We ran DFT (r2SCAN) on the (111) surface of Sc2Zr2O7 (C2/m) and found that its surface energy per unit area is 0.96 J m⁻².

When the (11-20) face of double perovskite La<sub>2</sub>CoFeO<sub>6</sub> (R-3) (terminated by 2 O over O) is calculated with r2SCAN+U, the surface energy per unit area is 1.30 J m⁻².

When the (301) face of tetragonal beryllium molybdate (BeMoO<sub>4</sub>) (I-4) is calculated with DFT (r2SCAN), the surface energy per unit area is 0.44 J m⁻².

When the (110) face of tetragonal Ca<sub>5</sub>Pd<sub>2</sub>Au intermetallic (I4/mcm) (terminated by half a plane of Ca<sub>4</sub>Pd<sub>2</sub> over Pd) is calculated with DFT (r2SCAN), the surface energy per unit area is 0.81 J m⁻².

We ran DFT (r2SCAN) on the (001) face of tetragonal Ba<sub>3</sub>PbMgUO<sub>9</sub> (P4/nmm) and found that its surface energy per unit area is 0.92 J m⁻².

When the (11-1) surface of BaW2O6 (C2/m) (ending in 2 O over W) is calculated with r2SCAN+U, the surface energy per unit area is 0.53 J m⁻².

We ran DFT (r2SCAN) on the (110) surface of CoSb2O4 (P42/mbc) and found that its surface energy per unit area is 0.31 J m⁻².

We ran DFT (PBEsol) on the (331) face of cubic LiCuSb (lithium copper antimonide) (F-43m) and found that its surface energy per unit area is 0.87 J m⁻².